Calculated properties

We ran HSE06 on MnSb₄O₁₂ (P1, No. 1) (remark: without scattering by spins) and found that its lattice thermal conductivity κa at 300 K (Boltzmann transport, HSE06 hybrid functional) is 15.55 W/mK, its κ_lat along the b axis at 300 K from the phonon Boltzmann equation in HSE06 is 18.68 W/mK, its HSE06 κph(300 K) along the crystallographic c axis from the Peierls–Boltzmann equation is 11.91 W/mK, its mean phonon thermal conductivity κph at 300 K for isotopically pure material (Boltzmann transport, HSE06) is 15.38 W/mK and its largest eigenvalue of the κl tensor at 300 K (HSE06 + BTE) is 20.53 W/mK.

We ran HSE06 on orthorhombic Mo₅TeO₁₆ and found that its lattice thermal conductivity κa at 300 K (Boltzmann transport, HSE06 hybrid functional) is 2.05 W/mK, its κ_lat along the b axis at 300 K from the phonon Boltzmann equation in HSE06 is 2.10 W/mK, its HSE06 κph(300 K) along the crystallographic c axis from the Peierls–Boltzmann equation is 1.89 W/mK, its cutoff MFP giving half of the total lattice thermal conductivity at 300 K by the BTE with the HSE06 hybrid functional is 4.1 nm, its mean phonon thermal conductivity κph at 300 K for isotopically pure material (Boltzmann transport, HSE06) is 2.04 W/mK and its 4ph share of the total scattering rate of heat-carrying phonons at 300 K (HSE06 phonon BTE) is 17.3 %.

When CsAcNb₂O₇ (P4/mmm, No. 123) is calculated with HSE06, the lattice thermal conductivity κa at 300 K (Boltzmann transport, HSE06 hybrid functional) is 4.01 W/mK, the κ_lat along the b axis at 300 K from the phonon Boltzmann equation in HSE06 is 4.01 W/mK, the HSE06 κph(300 K) along the crystallographic c axis from the Peierls–Boltzmann equation is 0.81 W/mK, the cutoff MFP giving half of the total lattice thermal conductivity at 300 K by the BTE with the HSE06 hybrid functional is 3.2 nm, the mean phonon thermal conductivity κph at 300 K for isotopically pure material (Boltzmann transport, HSE06) is 2.95 W/mK and the 4ph share of the total scattering rate of heat-carrying phonons at 300 K (HSE06 phonon BTE) is 16.3 %.

When MgBeGe2As4 (I-42m) is calculated with HSE06, the lattice thermal conductivity κa at 300 K (Boltzmann transport, HSE06 hybrid functional) is 27.01 W/mK, the κ_lat along the b axis at 300 K from the phonon Boltzmann equation in HSE06 is 27.01 W/mK, the HSE06 κph(300 K) along the crystallographic c axis from the Peierls–Boltzmann equation is 21.67 W/mK, the cutoff MFP giving half of the total lattice thermal conductivity at 300 K by the BTE with the HSE06 hybrid functional is 232.8 nm, the mean phonon thermal conductivity κph at 300 K for isotopically pure material (Boltzmann transport, HSE06) is 26.02 W/mK and the 4ph share of the total scattering rate of heat-carrying phonons at 300 K (HSE06 phonon BTE) is 9.0 %.

We ran HSE06 on YNiF5 (C2/c) (remark: without scattering by spins) and found that its lattice thermal conductivity κa at 300 K (Boltzmann transport, HSE06 hybrid functional) is 6.75 W/mK, its κ_lat along the b axis at 300 K from the phonon Boltzmann equation in HSE06 is 3.72 W/mK, its HSE06 κph(300 K) along the crystallographic c axis from the Peierls–Boltzmann equation is 4.32 W/mK, its mean phonon thermal conductivity κph at 300 K for isotopically pure material (Boltzmann transport, HSE06) is 5.07 W/mK and its largest eigenvalue of the κl tensor at 300 K (HSE06 + BTE) is 7.15 W/mK.

We ran HSE06 on Ca4SiN4 (P21/c) and found that its lattice thermal conductivity κa at 300 K (Boltzmann transport, HSE06 hybrid functional) is 3.98 W/mK, its κ_lat along the b axis at 300 K from the phonon Boltzmann equation in HSE06 is 3.05 W/mK, its HSE06 κph(300 K) along the crystallographic c axis from the Peierls–Boltzmann equation is 2.83 W/mK, its cutoff MFP giving half of the total lattice thermal conductivity at 300 K by the BTE with the HSE06 hybrid functional is 33.1 nm, its mean phonon thermal conductivity κph at 300 K for isotopically pure material (Boltzmann transport, HSE06) is 3.38 W/mK and its 4ph share of the total scattering rate of heat-carrying phonons at 300 K (HSE06 phonon BTE) is 7.4 %.